Computed values

When a substitutional W impurity at the Ta site (W_Ta) in cubic CoO6Sr2Ta [Fm-3m] is calculated with r²SCAN with HSE06 band edges (remark: further charges may be stable), the emission FWHM at 300 K for hole capture in charge state 0 is 0.60 eV.
When a substitutional Pm impurity at the Cu site (Pm_Cu) in monoclinic Cu2Ga2SSe3 [C2] is calculated with r²SCAN with HSE06 band edges (remark: further charges may be stable), the emission FWHM at 300 K for hole capture in charge state 0 is 0.37 eV.
We ran r²SCAN+rVV10 with HSE06 band edges on a substitutional Sn impurity at the Sb site (Sn_Sb) in monoclinic S3Sb2 [C2/m] (4i position, fractional coordinates 0.13, 0, 0.49) and found that its full width at half maximum of the emission band at 300 K for electron capture at charge 0 is 0.40 eV.
When antisite Ca on the Al sublattice (Ca_Al) in Al2CaO4-II (on the 4e position, fractional coordinates 0.3, 0.1, 0.89) is calculated with r²SCAN with HSE06 band edges, the full width at half maximum of the emission band at 300 K for electron capture at charge 0 is 0.80 eV.